Y4Ti3SnO14 [R-3m] by r2SCAN => ratio of bulk to shear moduli (K/G) 1.84, longitudinal sound velocity 8.03 km s⁻¹, transverse speed of sound 4.51 km s⁻¹, Debye sound velocity vD 5.02 km s⁻¹, Debye temperature θD 653 K, amorphous limit of the lattice thermal conductivity 1.8 W m⁻¹ K⁻¹
VP4O12 [P21, No. 4] by r²SCAN+U => ratio of bulk to shear moduli (K/G) 1.24, longitudinal sound velocity 4.99 km s⁻¹, transverse speed of sound 3.11 km s⁻¹, Debye sound velocity vD 3.43 km s⁻¹, Debye temperature θD 419 K, amorphous limit of the lattice thermal conductivity 1.0 W m⁻¹ K⁻¹
CaO by r2SCAN => ratio of bulk to shear moduli (K/G) 1.43, longitudinal sound velocity 8.19 km s⁻¹, transverse speed of sound 4.93 km s⁻¹, Debye sound velocity vD 5.45 km s⁻¹, Debye temperature θD 677 K, amorphous limit of the lattice thermal conductivity 1.7 W m⁻¹ K⁻¹; vs observed: longitudinal speed of sound 8.12 km/s (298 K), transverse speed of sound 4.92 km/s (298 K), Debye temperature 654 K (lime, from elastic constants)
VZn5 [Cmmm, No. 65] by r2SCAN (remark: metallic, and in good metals electrons carry most of the heat) => ratio of bulk to shear moduli (K/G) 1.86, longitudinal sound velocity 4.80 km s⁻¹, transverse speed of sound 2.69 km s⁻¹, Debye sound velocity vD 2.99 km s⁻¹, Debye temperature θD 369 K, amorphous limit of the lattice thermal conductivity 0.97 W m⁻¹ K⁻¹
Hf3TiRh2 [P4mm] by r2SCAN (remark: metallic, and in good metals electrons carry most of the heat) => ratio of bulk to shear moduli (K/G) 2.45, longitudinal sound velocity 4.48 km s⁻¹, transverse speed of sound 2.30 km s⁻¹, Debye sound velocity vD 2.58 km s⁻¹, Debye temperature θD 294 K, amorphous limit of the lattice thermal conductivity 0.74 W m⁻¹ K⁻¹
Ca3Cu2Zn2Si4 [Immm, No. 71] by r2SCAN (remark: metallic, and in good metals electrons carry most of the heat) => ratio of bulk to shear moduli (K/G) 1.57, longitudinal sound velocity 5.89 km s⁻¹, transverse speed of sound 3.46 km s⁻¹, Debye sound velocity vD 3.83 km s⁻¹, Debye temperature θD 430 K, amorphous limit of the lattice thermal conductivity 1.0 W m⁻¹ K⁻¹
FePd4Au3 [P4/mmm] by r2SCAN (remark: metallic, and in good metals electrons carry most of the heat) => ratio of bulk to shear moduli (K/G) 4.31, longitudinal sound velocity 3.94 km s⁻¹, transverse speed of sound 1.66 km s⁻¹, Debye sound velocity vD 1.88 km s⁻¹, Debye temperature θD 223 K, amorphous limit of the lattice thermal conductivity 0.65 W m⁻¹ K⁻¹
Ti6VGa [Amm2, No. 38] by r2SCAN (remark: metallic, and in good metals electrons carry most of the heat) => ratio of bulk to shear moduli (K/G) 3.26, longitudinal sound velocity 5.55 km s⁻¹, transverse speed of sound 2.59 km s⁻¹, Debye sound velocity vD 2.91 km s⁻¹, Debye temperature θD 339 K, amorphous limit of the lattice thermal conductivity 0.91 W m⁻¹ K⁻¹